Simulation summary

crystal	space group	case	functional	result
MoPt2Se4Te2	C2/m	-	r2SCAN+rVV10	lowest zone-center optical phonon frequency (negative if imaginary) 49.03 1/cm
NbW2CN2	Amm2	-	DFT-PBEsol	lowest zone-center optical phonon frequency (negative if imaginary) 131.5 1/cm; λ_e-ph 0.531; electron mean free path at 300 K 5.932 nm
W4SeTe7	Cm	-0.8% uniaxial strain along [001]	rVV10	lowest zone-center optical phonon frequency (negative if imaginary) 20.50 1/cm
ordered Mg0.2Cd0.8Te	I-4m2	-1% biaxial strain in the (001) plane	DFT-PBEsol	lowest zone-center optical phonon frequency (negative if imaginary) 27.96 1/cm
Ni3In2Se2	R-3m	at 16 GPa	SevenNet-0 (machine-learned potential)	lowest zone-center optical phonon frequency (negative if imaginary) 31.54 1/cm
InGa3Al2Sb6	C222	-	PET-OMAD-S+D3(BJ) (machine-learned potential)	lowest zone-center optical phonon frequency (negative if imaginary) 43.63 1/cm; direction-averaged lattice contribution to the thermal conductivity at 300 K 11.26 W/m-K; average lattice thermal conductivity of the isotopically pure crystal at 300 K 11.34 W/m-K
HgZn5	P-62m	-	PET-OMat-S (machine-learned potential)	lowest zone-center optical phonon frequency (negative if imaginary) 55.65 1/cm
Hf2NSe	R3m	-	MACE-MPA-0 (machine-learned potential)	lowest zone-center optical phonon frequency (negative if imaginary) 102.1 1/cm
chalcopyrite silver gallium telluride	-	-3% biaxial strain in the (110) plane	DFT-PBEsol	lowest zone-center optical phonon frequency (negative if imaginary) 23.98 1/cm
CdCuOS	P4/nmm	+1.5% biaxial strain in the (100) plane	hybrid DFT (HSE06)	lowest zone-center optical phonon frequency (negative if imaginary) -134.2 1/cm
MgZrIrIn	F-43m	-1.5% uniaxial strain along [110]	DFT-PBEsol	lowest zone-center optical phonon frequency (negative if imaginary) 128.9 1/cm
Si3Se4	C2/m	-	DFT (r2SCAN)	lowest zone-center optical phonon frequency (negative if imaginary) 67.62 1/cm
ordered GeS0.4Te0.6	Cm	-	DFT (r2SCAN)	lowest zone-center optical phonon frequency (negative if imaginary) 38.43 1/cm
Na2InScS4	P-3m1	-	PET-MAD-S 1.6 (machine-learned potential)	lowest zone-center optical phonon frequency (negative if imaginary) 42.51 1/cm
YPSe4	P-1	at 1 GPa	HSE06+D3	lowest zone-center optical phonon frequency (negative if imaginary) 56.33 1/cm
L10 VIr	P4/mmm	-	DFT (r2SCAN)	lowest zone-center optical phonon frequency (negative if imaginary) 175.1 1/cm
TiNbSi2As2	P4mm	-	DFT (r2SCAN)	lowest zone-center optical phonon frequency (negative if imaginary) 115.8 1/cm
CaMnCr4Se8	F-43m	+1% uniaxial strain along [111]	DFT (r2SCAN)	lowest zone-center optical phonon frequency (negative if imaginary) 81.84 1/cm
Sn3O4 (tritin tetroxide)	P2_1/c	+3.6% biaxial strain in the (100) plane	DFT (LDA)	lowest zone-center optical phonon frequency (negative if imaginary) 78.34 1/cm
Al2B4N5P	R3	-	PET-MAD-S 1.6+D3(BJ) (machine-learned potential)	lowest zone-center optical phonon frequency (negative if imaginary) 61.55 1/cm
Sr4SbPBr2	P2_1/m	-	PET-OMat-S (machine-learned potential)	lowest zone-center optical phonon frequency (negative if imaginary) 26.74 1/cm
HfTa2WO10	P4	on the lattice of HfV2WO10	DFT (r2SCAN)	lowest zone-center optical phonon frequency (negative if imaginary) 58.93 1/cm
ordered Al0.5In0.5Cl3	C2/c	-	MACE-MPA-0+D3(BJ) (machine-learned potential)	lowest zone-center optical phonon frequency (negative if imaginary) 51.09 1/cm
Cs2PbCl2At2	I4/mmm	-	DFT (LDA)	lowest zone-center optical phonon frequency (negative if imaginary) 20.67 1/cm
Ti2SSeTe2	Pm	-	rVV10	lowest zone-center optical phonon frequency (negative if imaginary) 84.19 1/cm
V4NbGe4	I4/m	-	hybrid DFT (HSE06)	lowest zone-center optical phonon frequency (negative if imaginary) -118.7 1/cm
AgBC4N4	P-43m	-3% uniaxial strain along [001], other dimensions held	DFT (r2SCAN)	lowest zone-center optical phonon frequency (negative if imaginary) -32.51 1/cm; average electronic part of the relative permittivity 2.505; long-wavelength refractive index n_∞ averaged over polarisation directions 1.583; n_e − n_o -0.014
L12 MnNi3	Pm-3m	+1% uniaxial strain along [001]	DFT (r2SCAN)	lowest zone-center optical phonon frequency (negative if imaginary) 212.1 1/cm
Rh2Ni3	Immm	-0.5% biaxial strain in the (100) plane	DFT (r2SCAN)	lowest zone-center optical phonon frequency (negative if imaginary) 107.8 1/cm
SnBi3	Pmm2	-	DFT-PBEsol	lowest zone-center optical phonon frequency (negative if imaginary) 14.13 1/cm
ZrTi2AgIn2	I4/mmm	-	DFT (r2SCAN)	lowest zone-center optical phonon frequency (negative if imaginary) 72.67 1/cm
Rh4NiPtAl6	I4/mmm	-	DFT-PBEsol	lowest zone-center optical phonon frequency (negative if imaginary) 89.60 1/cm